First-principles data

Ga1 Os4 Sn1 W2 (space group P4/mmm) | PET-OMAD-S (machine-learned potential) | unit cell volume 120.2 Å³ | number of atoms in the cell 8
Ta2 Zr1 (space group I4/mmm) | EAM (force field) | unit-cell volume 116.3 Å³ | number of formula units Z 2
NASICON-type NaSn2(PO4)3 (space group R-3) | r²SCAN+rVV10 | cell volume (hexagonal axes) 1399 Å³ | number of atoms in the cell 108
Mg1 Sn1 Te2 (space group R-3m) | MACE-MPA-0 (machine-learned potential) | unit cell volume (hexagonal axes) 359.4 Å³ | number of formula units Z 3 | volume per atom 29.95 Å³
PdO2 (space group R-3m) | rVV10 | unit cell volume (hexagonal axes, Z = 3) 107.7 Å³
Ru2Ge (space group Fm-3m) | PET-MAD-S 1.6 (machine-learned potential) | cell volume V (Z = 4) 187.6 Å³
LiIn (space group Fd-3m) | DFT (PBE) | volume of the conventional unit cell (16 atoms) 324.8 Å³
As1 Ge1 P1 Zn1 (space group I212121) | r²SCAN+rVV10 | unit cell volume 335.0 Å³ | number of formula units Z 4 | volume per atom 20.94 Å³
C10H6N4O4 (space group Fmmm) | DFT (LDA) | cell volume V 847.4 Å³ | number of atoms in the cell 96
Ba1 Ga2 Se4 (space group Cccm) | DFT (PBEsol) | volume of the conventional unit cell 787.1 Å³ | number of formula units Z 4
Ag1 Hf1 (space group P4/nmm) | BLYP | conventional cell volume 81.41 Å³ | number of formula units Z 2
B1 Ir3 Ta1 (space group Pm-3m) | DFT (r2SCAN) | unit cell volume 69.30 Å³ | number of formula units Z 1
Co1 Fe3 Ga1 (space group Cm) | DFT (r2SCAN) | cell volume (Z = 4) 239.2 Å³ | volume per atom 11.96 Å³
ZrV (space group P4/nmm) | DFT (r2SCAN) | volume of the unit cell (Z = 2) 72.75 Å³
TaVCN (space group P4/mmm) | DFT (PBEsol) | unit-cell volume 39.39 Å³ | number of formula units Z 1 | volume per atom 9.849 Å³
Ba1 Cr1 F4 O1 (space group Fdd2) | PBE+U | unit cell volume (112 atoms) 1662 Å³
O4 Pb2 Ta1 (space group I4/mmm) | DFT (r2SCAN) | volume of the conventional unit cell 213.6 Å³ | number of atoms in the cell 14
Al1 W1 (space group Cmme) | DFT (r2SCAN) | volume of the conventional unit cell 125.1 Å³ | number of formula units Z 4
UNpGa (space group P-1) | DFT (r2SCAN) | volume of the conventional unit cell 119.1 Å³ | number of atoms in the cell 6
TiC (space group P63/mmc) | DFT (r2SCAN) | conventional cell volume (8 atoms) 83.60 Å³ | volume per atom 10.45 Å³
Ga3 K1 Pt2 (space group R-3m) | HSE06+D3 | unit cell volume (hexagonal axes) 385.9 Å³ | number of formula units Z 3
C3H12N12O3 (space group P-1) | r²SCAN+rVV10 | volume of the unit cell (60 atoms) 512.4 Å³ | volume per atom 8.540 Å³
Na2IrO3 (space group C2/m) | SevenNet-0 (machine-learned potential) | unit cell volume 283.0 Å³ | number of formula units Z 4
Ag1 In2 Sr1 (space group R3m) | DFT (r2SCAN) | unit cell volume (hexagonal axes) 344.3 Å³ | number of atoms in the cell 12 | volume per atom 28.70 Å³
SnS (space group P3m1) | optB88-vdW (remark: doubtful: it relaxed to a cell whose proportions differ from the given one's by over 8%) | cell volume V 54.99 Å³ | number of atoms in the cell 2
In1 O4 Tl5 (space group C2/m) | r²SCAN+rVV10 | unit cell volume 398.0 Å³ | number of formula units Z 2
As1 P3 Rh4 Ti4 (space group P-43m) | vdW-DF3-opt2 | conventional cell volume 191.3 Å³ | number of formula units Z 1
CsRbK2Nb4O12 (space group I4/mmm) | DFT (r2SCAN) | unit cell volume 527.0 Å³ | number of atoms in the cell 40 | volume per atom 13.18 Å³
TaTe2 (space group R-3m) | rVV10 | cell volume V (hexagonal axes) 509.7 Å³ | number of formula units Z 6
Cd1 F6 K2 Pd1 (space group Fm-3m) | DFT (r2SCAN) | unit cell volume 652.4 Å³ | number of formula units Z 4 | volume per atom 16.31 Å³
Cu2 Ir1 (space group P-3m1) | DFT (PBEsol) | conventional cell volume 37.52 Å³ | number of atoms in the cell 3 | volume per atom 12.51 Å³
ordered Hf0.5Ti0.5O2 (space group Pmn21) | PET-OMAD-S (machine-learned potential) | volume of the conventional unit cell 221.9 Å³ | number of atoms in the cell 12